{"compound": "La4MgAg", "space_group": "P4/mmm", "method": "r2SCAN meta-GGA", "remark": "metallic, and in good metals electrons carry most of the heat", "Pugh's ductility index (B/G)": 1.70, "longitudinal sound velocity [km s⁻¹]": 3.14, "S-wave velocity VS [km s⁻¹]": 1.80, "average sound velocity [km s⁻¹]": 2.00, "characteristic Debye temperature Θ [K]": 186, "minimal lattice thermal conductivity (k_min) [W m⁻¹ K⁻¹]": 0.37}